compound; space group; theory; result
tetragonal Ta2Ir2GaAs; #122; DFT (r2SCAN); volume of the conventional unit cell (24 atoms) 430.1 Å³
MgZn3Ge2O8; R-3m; DFT-PBEsol; volume of the conventional unit cell (hexagonal axes, 42 atoms) 432.7 Å³
tetragonal LaAu4Ga3; #123; DFT (r2SCAN); volume of the conventional unit cell (8 atoms) 161.0 Å³
tetragonal TiV4Mo3; #123; DFT (r2SCAN); volume of the conventional unit cell (8 atoms) 116.2 Å³